Calculated properties

Formula; Symmetry; Method; Remark; Result
cubic ZnCoFeCr; F-43m; r²SCAN; another spin order may be lower; net magnetic moment per f.u. 7.35 μ_B
rhombohedral MgB2N2; R-3m; r²SCAN; -; net magnetic moment 0.00 μB per formula unit
trigonal U2La2O9; P-3m1; r²SCAN+U; -; total spin moment per formula unit 0.00 μB
trigonal In2CuCoNi2; P3m1; DFT-LDA; -; net magnetic moment 0.43 μB per formula unit
HgInPb3Bi; P-6; DFT-LDA; -; magnetic moment 0.00 μB per formula unit
monoclinic Ag3Cs2TeBr3; P21; r²SCAN+rVV10; -; total magnetic moment per formula unit 0.00 μB
BeTe; F-43m; r²SCANh; -; net moment 0.00 μB/formula unit
Y2FeAu; P4/mmm; r²SCAN; "doubtful; other calculations of this phase find no net moment"; net magnetic moment 1.67 μB per formula unit